Calculated properties

Task: estimate the r2SCAN+D4, harmonic result for monoclinic BiSbBr$_2$ (C2/m, no. 12).
Answer: r2SCAN first phonon gap ω$_{top}$/ω$_{bottom}$ (no gap = 1) 1, vibrational zero-point energy at the r²SCAN level 17.4 meV/atom, r²SCAN-calculated S$_{vib}$ at 298 K 195.6 J/(mol K) and harmonic heat capacity C$_V$ at 298 K (r2SCAN) 97.6 J/(mol K)